r²SCAN+SOC predicts that hole carriers in tetragonal ordered Ba0.5Sr0.5F2 (space group I41/amd, #141) (remark: The holes are so heavy that they may hop rather than move in bands, which the calculation assumes) has a Seebeck coefficient at 900 K (doping 1e+18 per cm³) of 915 μV/K, a Seebeck coefficient at 900 K (doping 1e+19 per cm³) of 716 μV/K, a Seebeck coefficient at 900 K (doping 1e+20 per cm³) of 518 μV/K and a Seebeck coefficient at 900 K (doping 1e+21 per cm³) of 320 μV/K.

r²SCAN+rVV10 predicts that a P63/mmc MoS2(0001)/P-3m1 CaMg2Bi2(0001) stack has a work of separation of 0.47 J/m² and a shortest distance across of 2.70 Å.

r²SCAN gives rhombohedral aluminum monoxycarbide (Al2CO) (space group R-3m, #166) (biaxial ε∥ = +2.25%, (10-10) plane) a lattice constant a of 3.054 Å, a lattice constant c of 29.87 Å, a density of 3.331 g/cm³, a mean distance to the nearest neighbour of 1.964 Å, a shortest distance from Al to its first shell of neighbours of 1.931 Å and a longest distance from Al to its first shell of neighbours of 2.242 Å. Experiment gives unstrained Al2CO (wurtzite type, P63mc) a density of 3.09 g/cm³ (X-ray density, x-ray diffraction).

r²SCAN gives InF2 (space group C2/c) a rms displacement at 298 K (In, a) of 0.127 Å, a rms displacement at 298 K (In, b) of 0.113 Å, a rms displacement at 298 K (In, c) of 0.141 Å, a rms displacement at 298 K (F, a) of 0.141 Å, a rms displacement at 298 K (F, b) of 0.144 Å and a rms displacement at 298 K (F, c) of 0.147 Å.

r²SCAN+SOC gives tetragonal Fe6IrSi (space group P4/mmm, #123) a magnetic anisotropy field of 1.2 T, a magnetic hardness parameter of 0.54, a bound on the energy product of 796 kJ/m³ and a spin magnetisation of 2.00 T.

r²SCAN predicts that tetragonal BaRu6O12 (space group P4/n, #85) has an elastic constant (C11) of 193 GPa, an elastic constant (C12) of 122 GPa, an elastic constant (C13) of 99.8 GPa, an elastic constant (C33) of 361 GPa, an elastic constant (C44) of 60.9 GPa and an elastic constant (C66) of 38.4 GPa.

r²SCAN+U gives trigonal CrPaZrO6 (space group P-31c, #163) a magnetisation of 0.31 T.

r²SCAN gives hexagonal Zr5Sn4 (space group P63/mcm, #193) a volume of 22.4 Å³ per atom.